Computed values

With optPBE-vdW, we obtain for the (10-10) surface of LiSnS2 in R-3m (8.7 Å film) an E_vac − E_CBM of 4.66 eV.

With HSE06, we obtain for YScInN3(010) in Pmmn (7.1 Å thick film) an E_vac − E_CBM of 2.01 eV.

Calculations on the (411) surface of Sr2DyCu2GaO7 in Ima2 (ending in O over O (out of Cu2O5) and Sr, from the bulk band edges) with r²SCAN (remark: 4f levels left out) yield an E_vac − E_CBM of 4.06 eV.

With r2SCAN+rVV10, we obtain for WMo2Se2S4(0001) in P3m1 (top layer Se, then Mo, Se, S and W, from the bulk band edges) an E_vac − E_CBM of 4.56 eV.

With HSE06, we obtain for NiSc7Br12(11-20) in R-3 (top layer Br, then Br, Br and Sc, from the bulk band edges) an E_vac − E_CBM of 3.38 eV.

Calculations on Na2CdSnS4(100) in I-4 (9.7 Å thick film) with PBEsol yield an E_vac − E_CBM of 3.72 eV.

Calculations on a (310)-oriented surface of Y2MnO4(AsO4) in I-4m2 (top layer O, then O, O, YMn and O, from the bulk band edges) with r2SCAN+U yield an E_vac − E_CBM of 5.25 eV.

With r²SCAN, we obtain for the (110) surface of Cu2GaAlSe4 in I-4 (ending in CuGaSe2 over CuAlSe2, from the bulk band edges) an E_vac − E_CBM of 4.17 eV.

With r²SCAN, we obtain for In3NP2(110) in Cmc2_1 (11.5 Å thick film) an E_vac − E_CBM of 4.35 eV.

Calculations on the (001) surface of Ca2BN2F in Pnma (ending in Ca over N, from the bulk band edges) with HSE06 yield an E_vac − E_CBM of 1.46 eV.

With r²SCAN, we obtain for RbSbS2(001) in P-1 (11.5 Å thick film) an E_vac − E_CBM of 2.70 eV.

With r²SCAN, we obtain for Cs3B6H12Se4Br(11-20) in P6_3mc (top layer Cs, then 2 H and B2H2Se, from the bulk band edges) an E_vac − E_CBM of 0.03 eV.